Simulation summary

formula	space group	case	theory	remark	result
Sr3(BO3)P	#194	antisite P on the O sublattice	r²SCAN with HSE06 band edges	further charges may be stable	zero phonon line (hole capture at charge -1) 1.58 eV; relaxation energy (hole capture at charge -1) 0.57 eV; mean phonon energy (hole capture at charge -1) 41 meV; lower bound on the Huang Rhys factor (hole capture at charge -1) 13.8; classical barrier to nonradiative capture (hole capture at charge -1) 0.46 eV; emission peak if radiative (hole capture at charge -1) 1.02 eV
BaIrSnGe2	I4mm	-	DFT (r2SCAN)	-	computed band gap 0.00 eV
InAl2As3	#9	at 300 K	r²SCAN+rVV10	-	lattice thermal conductivity within one 100 nm grain (a) 7.0 W/(m K); lattice thermal conductivity within one 100 nm grain (b) 5.7 W/(m K); lattice thermal conductivity within one 100 nm grain (c) 6.9 W/(m K)
Ni3Sc12N12H2	#71	-	DFT (r2SCAN)	the magnetic order is undecided	largest atomic moment 0.45 μB; magnetisation 0.03 T; size of the spin polarisation at Fermi level 37 %; lead of parallel spins over the best other order 0.0 meV per magnetic atom
LiYAsH	#129	-	DFT (r2SCAN)	-	mean Bader charge (Li) 0.85 e; mean Bader charge (Y) 1.86 e; mean Bader charge (As) -1.99 e; mean Bader charge (H) -0.72 e
MnGaTaO6	P42nm	at 300 K	r²SCAN+U	-	lattice thermal conductivity within one 100 nm grain (a) 6.2 W/(m K); lattice thermal conductivity within one 100 nm grain (b) 6.2 W/(m K); lattice thermal conductivity within one 100 nm grain (c) 5.5 W/(m K)
amorphous Fe-B-Mo alloy (16 at.% B and 10 at.% Mo, balance Fe)	-	-	DFT (r2SCAN)	a learned potential made the glass	density 7.759 g/cm³; mean coordination 12.39; mean bond length 2.532 Å; formation energy 0.105 eV/atom
CsCl-type ScCd	-	-	DFT (r2SCAN)	-	mean phonon frequency (Sc) 172 cm-1; mean phonon frequency (Cd) 88 cm-1
Ba2SrCu3F14	#15	-	hybrid DFT (HSE06)	-	computed band gap 1.96 eV
FeNiIrZn	#119	-	DFT (r2SCAN)	-	interband ε2 (0.5 eV) 14; interband ε2 (0.75 eV) 21; interband ε2 (1 eV) 25; interband ε2 (1.25 eV) 27; interband ε2 (1.5 eV) 28; interband ε2 (2 eV) 28
HfZrTaNbGe2	#15	-	DFT (r2SCAN)	-	density of states within about 0.4 eV of the Fermi level 0.465 states/eV per atom; highest zone-centre vibration of the computed cell 276.3 cm⁻¹; energy of mixing from Zr2TaNbGe2 and Hf2TaNbGe2 in the Immm structure 1.010 meV/atom
In2AlP3	#119	-	r²SCAN's bands fitted to HSE06's (with spin-orbit coupling)	-	band gap of the bands used, in HSE06 with spin-orbit coupling 2.07 eV
Sr2Rh3Ga	#166	-	DFT (r2SCAN)	-	elastic constant (C11) 168 GPa; elastic constant (C12) 69.7 GPa; elastic constant (C13) 67.9 GPa; elastic constant (C33) 179 GPa; elastic constant (C44) 31.2 GPa; elastic constant (C14) 3.4 GPa
WTeSe	#187	at 300 K	r²SCAN+rVV10	-	median free path (heat carriers) 110 nm; median speed (heat carriers) 2.3 km/s; median lifetime (heat carriers) 41 ps
Mg3Pt2Sn2	#194	-	DFT (r2SCAN)	-	states at Fermi level with spin-orbit coupling 0.29 per eV per atom
LaAu4Al4	#137	-	DFT (r2SCAN)	-	reflectance (450 nm) 57 %; reflectance (550 nm) 60 %; reflectance (633 nm) 61 %; reflectance (650 nm) 62 %